DFT results

Within MACE-MPA-0 (machine-learned potential), Ni3 S1 Se1 Tl2 (R3m) is found to have a mean atomic volume of 18.9 Å³/atom.
Within PBEsol, MnCo2Pd intermetallic (P4mm) (6 GPa) is found to have a mean atomic volume of 11.9 Å³/atom.
Within rVV10, SbN9 (R-3) (at 6 GPa) is found to have a mean atomic volume of 12.2 Å³/atom.
Within r2SCAN+D3(BJ), Bi1 Cd2 O6 Sb1 (R-3) is found to have a mean atomic volume of 14.1 Å³/atom.
Within HSE06, Y6UO12 (R-3) is found to have a mean atomic volume of 14.0 Å³/atom.
Within PET-OMAD-S (machine-learned potential), Cu2HgPbS2Se2 (Fmm2) is found to have a mean atomic volume of 23.2 Å³/atom.
Y2Ir4ZnGa3 intermetallic (P-4m2) was studied in r2SCAN, where its mean atomic volume equals 17.9 Å³/atom.
ordered CaCd0.5Zn0.5Se2 (Pmm2) was studied in HSE06, where its mean atomic volume equals 30.5 Å³/atom.
Au2 Mg1 Se4 Si1 (I-42m) was studied in r2SCAN, where its mean atomic volume equals 24.8 Å³/atom.
Within PBEsol, Cu2SiTe3 (Cc) is found to have a mean atomic volume of 25.6 Å³/atom.
Ge2 S3 (R-3) was studied in r2SCAN+rVV10, where its mean atomic volume equals 21.1 Å³/atom.
Within r2SCAN+U+rVV10, Tl2TiO5 (Pnma) is found to have a mean atomic volume of 13.3 Å³/atom.
SrCuGe (strontium copper germanide) (P63/mmc) ((11-20) plane strained biaxially by +1.6%) was studied in LDA, where its mean atomic volume equals 22.5 Å³/atom.
ordered MgMnS1.5Se0.5 (Cm) (+1% strain applied along the [001] axis) was studied in r2SCAN, where its mean atomic volume equals 23.0 Å³/atom.
MoFe3 intermetallic (Pmmn) was studied in SevenNet-0 (machine-learned potential), where its mean atomic volume equals 12.0 Å³/atom.
CoNi2Ge2 (cobalt nickel germanide) (Pmma) was studied in r2SCAN, where its mean atomic volume equals 12.5 Å³/atom.